{"formula": "Mg6In5Ge", "sg": "P2/m", "xc": "DFT-r2SCAN", "width of the photon-energy range with hyperbolic dispersion [eV]": 0.00, "interband ε2 averaged over 800–2500 nm": 36}
{"formula": "TbPtAl", "sg": "Pnma", "xc": "DFT-r2SCAN", "width of the photon-energy range with hyperbolic dispersion [eV]": 0.00, "interband ε2 averaged over 800–2500 nm": 39}
{"formula": "Sr2Mg4Ag3Zn", "sg": "P-4m2", "xc": "DFT-r2SCAN", "width of the photon-energy range with hyperbolic dispersion [eV]": 0.00, "interband ε2 averaged over 800–2500 nm": 42}
{"formula": "Ba2AgIn", "sg": "P4/mmm", "xc": "DFT-r2SCAN", "width of the photon-energy range with hyperbolic dispersion [eV]": 0.00, "interband ε2 averaged over 800–2500 nm": 33}
{"formula": "Y2IrPtSi4", "sg": "Amm2", "xc": "DFT-r2SCAN", "width of the photon-energy range with hyperbolic dispersion [eV]": 0.00, "interband ε2 averaged over 800–2500 nm": 29}
{"formula": "SrLa2Mg9", "sg": "R-3m", "xc": "DFT-r2SCAN", "width of the photon-energy range with hyperbolic dispersion [eV]": 0.00, "interband ε2 averaged over 800–2500 nm": 43}
{"formula": "Ca3Au8Bi", "sg": "R3m", "xc": "DFT-r2SCAN", "width of the photon-energy range with hyperbolic dispersion [eV]": 0.00, "interband ε2 averaged over 800–2500 nm": 55}
{"formula": "Ca3Ag2In", "sg": "P4/mmm", "xc": "DFT-r2SCAN", "width of the photon-energy range with hyperbolic dispersion [eV]": 0.00, "interband ε2 averaged over 800–2500 nm": 22}